{"formula": "C7H14O2Cl2", "sg": "P1", "xc": "r²SCAN+rVV10 and r²SCAN", "remark": "signs depend on the cell's orientation", "piezoelectric stress coefficient (e11) [C/m²]": 0.19, "piezoelectric stress coefficient (e12) [C/m²]": 0.04, "piezoelectric stress coefficient (e13) [C/m²]": 0.07, "piezoelectric stress coefficient (e14) [C/m²]": 0.06, "piezoelectric stress coefficient (e15) [C/m²]": 0.00, "piezoelectric stress coefficient (e16) [C/m²]": -0.06}
{"formula": "C6H5O3PSn", "sg": "Cc", "xc": "r²SCAN+rVV10 and r²SCAN", "remark": "signs depend on the cell's orientation", "piezoelectric stress coefficient (e11) [C/m²]": 0.21, "piezoelectric stress coefficient (e12) [C/m²]": 0.02, "piezoelectric stress coefficient (e13) [C/m²]": 0.09, "piezoelectric stress coefficient (e15) [C/m²]": -0.07, "piezoelectric stress coefficient (e24) [C/m²]": -0.01, "piezoelectric stress coefficient (e26) [C/m²]": 0.04}
{"formula": "AlInMnF6", "sg": "P312", "xc": "r²SCAN+U and HSE06", "remark": "signs depend on the cell's orientation", "piezoelectric stress coefficient (e14) [C/m²]": 0.01, "piezoelectric stress coefficient (e22) [C/m²]": -0.41}
{"formula": "Bi6HfO16P2", "sg": "C2", "xc": "r2SCAN meta-GGA", "remark": "signs depend on the cell's orientation", "piezoelectric stress coefficient (e34) [C/m²]": 1.01, "piezoelectric stress coefficient (e36) [C/m²]": -0.54}
{"formula": "Sc4Y3LaO12", "sg": "Pm", "xc": "r2SCAN meta-GGA", "remark": "signs depend on the cell's orientation", "piezoelectric stress coefficient (e31) [C/m²]": 0.06, "piezoelectric stress coefficient (e32) [C/m²]": 0.17, "piezoelectric stress coefficient (e33) [C/m²]": 0.31, "piezoelectric stress coefficient (e35) [C/m²]": -0.07}
{"formula": "HgAg4Si2S7", "sg": "Cc", "xc": "r2SCAN meta-GGA", "remark": "signs depend on the cell's orientation", "piezoelectric stress coefficient (e11) [C/m²]": -0.04, "piezoelectric stress coefficient (e12) [C/m²]": -0.21, "piezoelectric stress coefficient (e13) [C/m²]": 0.16, "piezoelectric stress coefficient (e15) [C/m²]": 0.18, "piezoelectric stress coefficient (e24) [C/m²]": -0.26, "piezoelectric stress coefficient (e26) [C/m²]": -0.37}
{"formula": "DyCsSiS4", "sg": "P2_12_12_1", "xc": "r²SCAN+rVV10 and r²SCAN", "remark": "signs depend on the cell's orientation", "piezoelectric stress coefficient (e14) [C/m²]": 0.00, "piezoelectric stress coefficient (e25) [C/m²]": 0.02, "piezoelectric stress coefficient (e36) [C/m²]": -0.04}
{"formula": "Al2Ag2SeS3", "sg": "C2", "xc": "r2SCAN meta-GGA", "remark": "signs depend on the cell's orientation", "piezoelectric stress coefficient (e14) [C/m²]": 0.00, "piezoelectric stress coefficient (e16) [C/m²]": 0.22, "piezoelectric stress coefficient (e21) [C/m²]": 0.29, "piezoelectric stress coefficient (e22) [C/m²]": 0.03, "piezoelectric stress coefficient (e23) [C/m²]": -0.27, "piezoelectric stress coefficient (e25) [C/m²]": -0.15}
{"formula": "VSc2MnO6", "sg": "P1", "xc": "r²SCAN+U and HSE06", "remark": "signs depend on the cell's orientation", "piezoelectric stress coefficient (e21) [C/m²]": -0.17, "piezoelectric stress coefficient (e22) [C/m²]": 0.13, "piezoelectric stress coefficient (e23) [C/m²]": -0.09, "piezoelectric stress coefficient (e24) [C/m²]": 0.23, "piezoelectric stress coefficient (e25) [C/m²]": -0.11, "piezoelectric stress coefficient (e26) [C/m²]": 0.18}
{"formula": "21R-SiC", "xc": "r2SCAN meta-GGA", "remark": "signs depend on the cell's orientation", "piezoelectric stress coefficient (e15) [C/m²]": 0.03, "piezoelectric stress coefficient (e22) [C/m²]": -0.01, "piezoelectric stress coefficient (e31) [C/m²]": 0.00, "piezoelectric stress coefficient (e33) [C/m²]": 0.02}
{"formula": "Ag2IF·H2O", "sg": "P2_1", "xc": "r²SCAN+rVV10 and r²SCAN", "remark": "signs depend on the cell's orientation", "piezoelectric stress coefficient (e14) [C/m²]": -0.01, "piezoelectric stress coefficient (e16) [C/m²]": 0.03, "piezoelectric stress coefficient (e21) [C/m²]": 0.10, "piezoelectric stress coefficient (e22) [C/m²]": 0.23, "piezoelectric stress coefficient (e23) [C/m²]": 0.09, "piezoelectric stress coefficient (e25) [C/m²]": 0.00}
{"formula": "RuAsP", "sg": "Pmn2_1", "xc": "r2SCAN meta-GGA", "remark": "signs depend on the cell's orientation", "piezoelectric stress coefficient (e15) [C/m²]": -0.02, "piezoelectric stress coefficient (e24) [C/m²]": 0.04, "piezoelectric stress coefficient (e31) [C/m²]": -0.15, "piezoelectric stress coefficient (e32) [C/m²]": -0.09, "piezoelectric stress coefficient (e33) [C/m²]": 0.04}
{"formula": "beta-CdAg2I4", "sg": "I-42m", "xc": "r²SCAN+rVV10 and r²SCAN", "remark": "signs depend on the cell's orientation", "piezoelectric stress coefficient (e14) [C/m²]": -0.21, "piezoelectric stress coefficient (e36) [C/m²]": -0.24}
{"formula": "RhMnTiSi", "sg": "F-43m", "xc": "r2SCAN meta-GGA", "remark": "signs depend on the cell's orientation", "piezoelectric stress coefficient (e14) [C/m²]": -0.61}
{"formula": "cubic Mn3B7O13I boracite", "xc": "r²SCAN+U and HSE06", "remark": "signs depend on the cell's orientation", "piezoelectric stress coefficient (e14) [C/m²]": 0.73}